Computed values

compound & symmetry & functional & result \\
\hline
alpha-CdP$_2$ & - & rSCAN & volume of the unit cell (12 atoms) 279.8 Å³; volume per atom 23.32 Å³ \\
NOF3 & Pnma & HSE06+D3 & volume of the unit cell (Z = 4) 319.4 Å³ \\
Na2MgNb4O8 & P2/m & r2SCAN & volume of the unit cell (Z = 1) 164.8 Å³; volume per atom 10.99 Å³ \\
orthorhombic MgZnSnSe$_4$ (magnesium zinc tin selenide) & No. 39 & PET-OMAD-S+D3(BJ) (machine-learned potential) & volume of the unit cell (28 atoms) 694.4 Å³; volume per atom 24.80 Å³ \\
monoclinic NiV$_2$O$_6$ (nickel vanadium oxide) & No. 12 & r2SCAN & volume of the unit cell 223.7 Å³; number of formula units Z 2 \\
tetragonal TaTi$_2$W$_3$ intermetallic & No. 123 & LDA & volume of the unit cell 93.20 Å³; number of atoms in the cell 6 \\
orthorhombic ScCo$_2$In intermetallic & No. 51 & r2SCAN & volume of the unit cell 132.5 Å³; number of formula units Z 2; volume per atom 16.56 Å³ \\
ceria (CeO$_2$) & No. 225 & PET-OMat-S (machine-learned potential) & volume of the unit cell 163.1 Å³; number of atoms in the cell 12 \\
tetragonal Ge1 Sc2 Te4 & No. 119 & LDA & volume of the unit cell (14 atoms) 383.7 Å³ \\
tetragonal Pd$_4$CoNi intermetallic & No. 129 & PBEsol & volume of the unit cell 159.8 Å³; number of atoms in the cell 12; volume per atom 13.31 Å³ \\
tetragonal La$_2$RuAlO$_6$ (lanthanum ruthenium aluminum oxide) & No. 123 & SevenNet-0 (machine-learned potential) & volume of the unit cell 118.8 Å³; number of formula units Z 1 \\
LiLuOF2 & Pbcm & r2SCAN & volume of the unit cell (20 atoms) 230.2 Å³ \\
orthorhombic LaCrSb$_3$ (lanthanum chromium antimonide) & No. 57 & r2SCAN+rVV10 & volume of the unit cell (20 atoms) 518.0 Å³ \\
CaPd2P2 & I4/mmm & PBEsol & volume of the unit cell 162.9 Å³; number of atoms in the cell 10 \\
Cu2GaAlS4 & Ama2 & HSE06 & volume of the unit cell 604.6 Å³; number of formula units Z 4 \\
rhombohedral NaPt$_2$S$_3$ (sodium platinum sulfide) & No. 166 & PET-OMAD-S (machine-learned potential) & volume of the unit cell (hexagonal axes, 36 atoms) 727.1 Å³ \\
rhombohedral Rb1 S1 Se1 Y1 & No. 160 & PET-OMAD-S+D3(BJ) (machine-learned potential) & volume of the unit cell (hexagonal axes) 320.8 Å³; number of atoms in the cell 12 \\
calcium ferrite-type CaAl$_2$O$_4$ & No. 62 & r2SCAN & volume of the unit cell 263.5 Å³; number of formula units Z 4 \\
cubic VW intermetallic & No. 221 & r2SCAN & volume of the unit cell 28.92 Å³; number of atoms in the cell 2 \\
MgCd3STe3 & Pm & PET-MAD-S 1.6+D3(BJ) (machine-learned potential) & volume of the unit cell (8 atoms) 251.6 Å³; volume per atom 31.46 Å³ \\
triclinic ScMgP$_8$ (scandium magnesium phosphide) & No. 2 & r2SCAN & volume of the unit cell 196.1 Å³; number of atoms in the cell 10 \\
trigonal Ta$_4$W$_5$ intermetallic & No. 164 & HSE06 & volume of the unit cell (9 atoms) 149.9 Å³ \\
I$_6$TiZr$_2$ & P-3m1, no. 164 & r2SCAN+rVV10 & volume of the unit cell (9 atoms) 280.9 Å³ \\
BeHgZn2S4 & R3m & r2SCAN+rVV10+SOC & volume of the unit cell (hexagonal axes, 24 atoms) 464.8 Å³ \\